Calculated properties

Crystal & Symmetry & Method & Volume of the unit cell (Z = 2) [Å³] \\
\hline
barium aluminum titanium oxide (BaAl2TiO6) & I-42m, tetragonal & r²SCAN & 211.0 \\
intermetallic Ta2Rh2Au & P4/mbm, tetragonal & r²SCAN & 164.5 \\